formula, space group, system, experiment, method, remark, result
cubic Al₄As₃N, P4̄3m, -, -, HSE06, -, computed least direct gap 0.68 eV; computed band gap with spin-orbit coupling 0.66 eV
wurtzite ZnO, P63mc, interstitial O, -, DD-RSH-CAM, -, zero phonon line (electron capture at charge +1) 2.25 eV; relaxation energy (electron capture at charge +1) 1.42 eV; mean phonon energy (electron capture at charge +1) 108 meV; lower bound on the Huang Rhys factor (electron capture at charge +1) 13.2; classical barrier to nonradiative capture (electron capture at charge +1) 0.12 eV
triclinic InZn₃AgS₅, P1, "Al_Zn, Wyck. 1a, frac. coords. 0.5 0.94 0.79", -, HSE06, further charges may be stable, transition level above valence band (+1/0) 2.37 eV; transition level below conduction band (+1/0) 0.03 eV
monoclinic CdRb₂SbH, P2₁/m, -, -, r2SCAN+rVV10, -, electron mass (along b) 0.11 m_e; electron mass (at 2° from the normal to the bc plane) 0.82 m_e; electron mass (at 2° from c) 1.4 m_e
orthorhombic InBa₂SbTe₅, Cmc2₁, -, -, r2SCAN+rVV10 shifted to the HSE06 gap, -, refractive index at long wavelengths 3.17; electronic permittivity 10.1; refractive index at 589 nm 4.16; birefringence at long wavelengths 0.351; birefringence at 589 nm 1.373; onset of direct absorption at 1 per μm 1.65 eV
erlichmanite (osmium(IV) sulfide), -, at the r²SCAN equilibrium geometry, "optical gap = 2.0 eV (pyrite, polycrystal)", G₀W₀@HSE06, -, computed band gap 0.72 eV
Li8SiO6, P63cm, -, -, r2SCAN, -, bulk over shear modulus 1.37; longitudinal sound speed 8.63 km/s; transverse sound speed 5.25 km/s; mean sound speed 5.80 km/s; Debye temperature 834 K; minimum lattice thermal conductivity 2.5 W/(m K)
C22H24Cl2Cu2F2N4O12, P-1, -, -, r2SCAN+rVV10, -, mean Bader basin volume (N) 12.0 Å³; mean Bader basin volume (H) 5.5 Å³; mean Bader basin volume (Cu) 10.4 Å³; mean Bader basin volume (C) 9.0 Å³; mean Bader basin volume (O) 15.5 Å³; mean Bader basin volume (Cl) 5.5 Å³
triclinic ordered Zn₁.₅Cd₀.₅GaNO₂, P1, -0.75% [100] uniaxial strain, -, r2SCAN, -, computed band gap 1.20 eV
cubic Ga₂RhCo, Fm3̄m, spin-unpolarized, -, r2SCAN, -, shear modulus 74.3 GPa; Young's modulus 199 GPa
Mg6Zn2TeSe2S5, P-4m2, -, -, r2SCAN, -, shear modulus 22 GPa; Young's modulus 59 GPa
rhombohedral Pb₄MgS₅, R3m, -, -, r2SCAN, -, mean electron mass 0.97 m_e
tetragonal Re₂W₂Ca₄Sr₇O₂₄, I4₁/a, -, -, r2SCAN, -, energy of formation -2.85 eV/atom
tetragonal SnIn₂Se₄, P4̄2m, -, -, r2SCAN+rVV10, elastically unstable, elastic constant (C11) 33.8 GPa; elastic constant (C12) 35.4 GPa; elastic constant (C13) 20.4 GPa; elastic constant (C33) 37.1 GPa; elastic constant (C44) -33.5 GPa; elastic constant (C66) 20.0 GPa
monoclinic HfCs₂Cl₂I₄, C2/m, -, -, PBEsol, -, mean electronic relative permittivity 3.983; long-wavelength refractive index (mean over directions) 1.996
orthorhombic Ga₃Zr₂, Fdd2, -, -, G₀W₀@r2SCAN, -, lifetime of electrons at 2 eV by G0W0 8.9 fs; inelastic mean free path of electrons at 2 eV by G0W0 2.8 nm; inelastic mean free path of electrons at 5 eV by G0W0 0.48 nm; lifetime of holes at 2 eV by G0W0 5.5 fs; inelastic mean free path of holes at 2 eV by G0W0 1.5 nm
orthorhombic Al₄Cu₂PtIr, Cmm2, -, -, mBEEF, -, volume 13.3 Å³/atom
tetragonal ZnYBC, P4/nmm, -, -, HSE06, -, volume 13.3 Å³/atom
rhombohedral SnAgTeSe, R3̄m, -, -, r2SCAN+rVV10, -, absorption of a small sphere in water (400 to 700 nm) 11 μm²/μm³; absorption of a small sphere in water (700 to 1350 nm) 7.8 μm²/μm³
orthorhombic Sn₃TiO₈, Immm, "(011)-oriented surface, terminated by 2 O over 2 Sn, from the bulk band edges", -, r2SCAN, -, surface ionization energy 8.35 eV
MgSeO3, Pnma, electrons, -, r2SCAN + spin-orbit coupling, -, Seebeck coefficient at 300 K (doping 1e+18 per cm³) -631 μV/K; Seebeck coefficient at 300 K (doping 1e+19 per cm³) -433 μV/K; Seebeck coefficient at 300 K (doping 1e+20 per cm³) -238 μV/K; Seebeck coefficient at 300 K (doping 1e+21 per cm³) -75 μV/K
rhombohedral Ga₂Zn₂Mg₂Sr, R3̄m, -, -, r2SCAN, -, nearest neighbours (Zn–Ga) 2.54 Å; nearest neighbours (Mg–Zn) 2.84 Å; nearest neighbours (Sr–Ga) 3.41 Å
Cs2ScAgF6, Fm-3m, "(110) surface, 12.6 Å film", -, GAM, -, computed smallest direct gap 3.324 eV
monoclinic Ag₂SiS₃, Cc, -, -, PBEsol, -, elastic Debye temperature 233.8 K